First-principles data

BiGeTe3 in P-31c / r²SCAN+rVV10 / total spin moment: 0.00 μB per formula unit
Mg-Co-Sn compound Mg₂Co₃Sn in R3̄m / DFT (r2SCAN) / total spin moment: 4.85 μB per formula unit
La-Zn-Ga compound LaZn₂Ga₂ in I4/mmm / DFT (r2SCAN) / total spin moment: 0.00 μB per formula unit
strontium copper silicide (Sr₂CuSi) in Amm2 / DFT (r2SCAN) / total spin moment: 0.46 μB per formula unit
thallium niobium selenide (Tl₃NbSe₄) in I4̄3m / r²SCAN+rVV10 / total spin moment: 0.00 μB per formula unit
CdAlSbSe in R3m / DFT (r2SCAN) / total spin moment: 0.00 μB per formula unit
magnesium aluminum hydride (MgAlH₅) in C222₁ / hybrid DFT (HSE06) / total spin moment: 0.00 μB per formula unit
vanadium nickel carbide (V₃Ni₆C₂) in I4/mmm / DFT (r2SCAN) (remark: the magnetic order is undecided) / total spin moment: 0.00 μB per formula unit
sodium tin vanadium oxide (NaSnVO₄) in Cmcm / r²SCAN+rVV10 / total spin moment: 0.00 μB per formula unit
potassium chromium iodide (KCrI₃) in Pnma / DFT-PBE / total spin moment: 4.0 μB per formula unit
rhodium tungsten oxide (Rh₂WO₆) in P312 / r²SCAN+U / total spin moment: 0.00 μB per formula unit
zinc palladium gallium telluride (ZnPdGa₂Te₅) in P2₁ / r²SCAN+rVV10 / total spin moment: 0.00 μB per formula unit
calcium palladium hydride (CaPd₂H₂) in Imm2 / DFT (r2SCAN) / total spin moment: 0.00 μB per formula unit
BaCd₂I₂Br₄ in I4/mmm / r²SCAN+rVV10 / total spin moment: 0.00 μB per formula unit
Sc-Au-Ga compound ScAu₂Ga in P6₃/mmc / DFT (r2SCAN) / total spin moment: 0.00 μB per formula unit
beryllium bromide (BeBr₂) in Pmc2₁ / rev-vdW-DF2 / total spin moment: 0.00 μB per formula unit
Ta-Cr-Mn-Re compound Ta₂CrMn₂Re in C2/m / BLYP (remark: another spin order may be lower) / total spin moment: 2.57 μB per formula unit
lithium manganese iron oxide (Li₄MnFe₃O₈) in P1̄ / r²SCAN+U / total spin moment: 0.00 μB per formula unit
La4O5Te in I-4 / DFT (r2SCAN) / total spin moment: 0.00 μB per formula unit
aluminum sulfide (Al₂S₃) in P3m1 / DFT (r2SCAN) / total spin moment: 0.00 μB per formula unit
Ba₂NH in P3̄m1 / r²SCANh / total spin moment: 0.00 μB per formula unit
BiCuOI2 in R3m / HSE06+D3 / total spin moment: 0.00 μB per formula unit
gallium titanium tantalum oxide (GaTiTaO₆) in P4₂nm / r²SCAN+rVV10 / total spin moment: 0.00 μB per formula unit
tantalum molybdenum nitride (Ta₃Mo₈N₁₈) in Amm2 / DFT (r2SCAN) / total spin moment: 0.00 μB per formula unit
NaCaSc3Te6 in C2 / r²SCAN+rVV10 / total spin moment: 0.00 μB per formula unit
Li2VO3 in Cmcm / r²SCAN+U (remark: the magnetic order is undecided) / total spin moment: 0.00 μB per formula unit
Cu-Ag-Al compound CuAg₄Al₈ in I4mm / r²SCAN+rVV10 / total spin moment: 0.00 μB per formula unit
Ca-Tl compound CaTl₂ in P6₃/mmc / DFT (r2SCAN) / total spin moment: 0.00 μB per formula unit
Na₈SrCa(CN₂)₆ in Pm3̄m / DFT (r2SCAN) / total spin moment: 0.00 μB per formula unit
C₆H₃O₄N₂Cl in C2/c / r²SCAN+rVV10 / total spin moment: 0.00 μB per formula unit
NaSbBr₆ in R3̄ / DFT (r2SCAN) / total spin moment: 0.00 μB per formula unit
Ag5Zn2Fe3O10 in C2/m / DFT (r2SCAN) / total spin moment: 1.0 μB per formula unit